DFT results

formula	symmetry	method	result
AlAg3	#221	PBE	volume of the unit cell 68.49 Å³; number of formula units Z 1
KNaTe	#62	MACE-MPA-0 (machine-learned potential)	volume of the conventional unit cell (12 atoms) 411.4 Å³
KGdCu2F8	#97	r2SCAN	cell volume V (24 atoms) 332.9 Å³
LaEuAu2	P21/m	r2SCAN	cell volume (Z = 2) 218.8 Å³
LiLa2VO6	#148	r2SCAN	unit cell volume (hexagonal axes) 346.5 Å³; number of atoms in the cell 30
LaO2	#12	BEEF-vdW	unit-cell volume (Z = 4) 190.8 Å³
Ti4PtAl7	#47	EAM (force field)	volume of the conventional unit cell (12 atoms) 201.6 Å³
Zn6SSe2Te3	#25	PBEsol	conventional cell volume 293.7 Å³; number of formula units Z 1; volume per atom 24.48 Å³
CrMoB	#125	PBEsol	conventional cell volume (24 atoms) 253.7 Å³
LiScIrSb	F-43m	r2SCAN	unit-cell volume 264.7 Å³; number of formula units Z 4
Si6Sn5	#15	PET-OMat-S (machine-learned potential)	volume of the unit cell (Z = 4) 984.8 Å³
Sc4InN5	#166	r2SCAN	conventional cell volume (hexagonal axes) 348.9 Å³; number of atoms in the cell 30; volume per atom 11.63 Å³
GaB3N2Sb2	#25	rVV10	unit cell volume 127.8 Å³; number of formula units Z 1
zincblende indium bismuthide	-	r2SCAN	unit cell volume 308.9 Å³; number of formula units Z 4
TaNbMo2C2	#156	PBEsol	conventional cell volume 77.72 Å³; number of formula units Z 1
La3Pd2Pt2Ga4	#71	PBEsol	volume of the unit cell 454.8 Å³; number of atoms in the cell 22
Tl2LuYTe4	#121	HSEsol	cell volume V (Z = 2) 530.9 Å³
YCuSi	#187	r2SCAN	cell volume V (3 atoms) 56.49 Å³
PtZn2Ag2	#8	HSEsol	unit cell volume (10 atoms) 150.4 Å³; volume per atom 15.04 Å³
Na4AgAuAs2	#12	r2SCAN	unit cell volume (16 atoms) 360.6 Å³
MgZnSi2O6	Cm	MACE-MPA-0 (machine-learned potential)	conventional cell volume 217.3 Å³; number of formula units Z 2
InGaAsBi	#156	PBEsol	unit cell volume (Z = 1) 119.4 Å³
InAl2PSb2	#8	PET-MAD-S 1.6 (machine-learned potential)	cell volume 336.2 Å³; number of formula units Z 2
In3AlAsSb3	#38	PET-MAD-S 1.6 (machine-learned potential)	unit cell volume 510.1 Å³; number of atoms in the cell 16